Task: estimate the B3LYP result for LiSrAl3N4 in P-1.
Answer: conventional cell volume (36 atoms) 419.4 Å³ and volume per atom 11.65 Å³

Q: What does LDA give for Ta2WMo in P4mm?
A: The volume of the unit cell is 64.23 Å³ and the number of formula units Z is 1.